DFT results

When cubic Cu-Al compound CuAl [Pm-3m] is calculated with MACE-MPA-0 (machine-learned potential), the conventional cell volume is 26.45 Å³ and the number of formula units Z is 1.
When monoclinic GeSiO4 [P2_1/c] is calculated with MACE-MPA-0 (machine-learned potential), the cell volume V is 106.4 Å³, the number of atoms in the cell is 12 and the volume per atom is 8.866 Å³.
When orthorhombic Ta-Rh compound TaRh5 [Cmmm] is calculated with DFT-r2SCAN, the cell volume is 171.0 Å³, the number of atoms in the cell is 12 and the volume per atom is 14.25 Å³.
When MgFeO2 [R-3m] is calculated with DFT-PBEsol, the unit cell volume (hexagonal axes) is 112.9 Å³ and the number of formula units Z is 3.